1. Ba2Mn3CuGe4 (space group P4/nmm), double counting: fixed, kelvin: 600: r2SCAN+DMFT at 600 K with a fixed double counting share of the density of states projected onto magnetic ions at the poorer gap edge in dynamical mean-field theory (0 if there is no gap or a wide band sets it) 0.00 %
2. Mn3SnC (space group Pm-3m): r2SCAN+DMFT at 600 K with a fixed double counting share of the density of states projected onto magnetic ions at the poorer gap edge in dynamical mean-field theory (0 if there is no gap or a wide band sets it) 0.00 %, DMFT average long-lived local moment per Mn atom 2.35 μ_B
3. WTc2O7 (space group I-4m2), double counting: following, bands: r2scan, kelvin: 600: r2SCAN+DMFT at 600 K share of the density of states projected onto magnetic ions at the poorer gap edge in dynamical mean-field theory (0 if there is no gap or a wide band sets it) 0.00 %
4. Pb3Cu8O16 (space group P-4), double counting: following, bands: r2scan, kelvin: 600: r2SCAN+DMFT at 600 K share of the density of states projected onto magnetic ions at the poorer gap edge in dynamical mean-field theory (0 if there is no gap or a wide band sets it) 0.00 %
5. Y6Co13Cu5 (space group R-3m), double counting: fixed, bands: r2scan, kelvin: 600: r2SCAN+DMFT at 600 K with a fixed double counting share of the density of states projected onto magnetic ions at the poorer gap edge in dynamical mean-field theory (0 if there is no gap or a wide band sets it) 0.00 %
6. ScFe3Co8Ga4 (space group R-3m): r2SCAN+DMFT at 600 K with a fixed double counting share of the density of states projected onto magnetic ions at the poorer gap edge in dynamical mean-field theory (0 if there is no gap or a wide band sets it) 0.00 %, DMFT average long-lived local moment per Fe atom 2.60 μ_B
7. Ti7VRu16Ge8 (space group Fm-3m), double counting: fixed, bands: r2scan, kelvin: 600: r2SCAN+DMFT at 600 K with a fixed double counting share of the density of states projected onto magnetic ions at the poorer gap edge in dynamical mean-field theory (0 if there is no gap or a wide band sets it) 0.00 %
8. Sc2Fe3Si (space group P6_3/mmc), double counting: fixed, bands: r2scan, kelvin: 600: r2SCAN+DMFT at 600 K with a fixed double counting share of the density of states projected onto magnetic ions at the poorer gap edge in dynamical mean-field theory (0 if there is no gap or a wide band sets it) 0.00 %
9. RbV5Se8 (space group C2/m), u: 3.9, j: 0.45, double counting: fixed, bands: pbesol, kelvin: 600: PBEsol+DMFT at 600 K with U = 3.9 eV, J = 0.45 eV and a fixed double counting share of the density of states projected onto magnetic ions at the poorer gap edge in dynamical mean-field theory (0 if there is no gap or a wide band sets it) 0.00 %
10. Fe3Pt (space group Pm-3n), double counting: fixed, bands: r2scan, kelvin: 600: r2SCAN+DMFT at 600 K with a fixed double counting share of the density of states projected onto magnetic ions at the poorer gap edge in dynamical mean-field theory (0 if there is no gap or a wide band sets it) 0.00 %, DMFT average long-lived local moment per Fe atom 2.22 μ_B
11. Ba2NbMoO6 (space group Fm-3m), double counting: following, kelvin: 600: r2SCAN+DMFT at 600 K share of the density of states projected onto magnetic ions at the poorer gap edge in dynamical mean-field theory (0 if there is no gap or a wide band sets it) 69 %
12. Nb3Al3C (space group Fd-3m): r2SCAN+DMFT at 600 K with a fixed double counting share of the density of states projected onto magnetic ions at the poorer gap edge in dynamical mean-field theory (0 if there is no gap or a wide band sets it) 0.00 %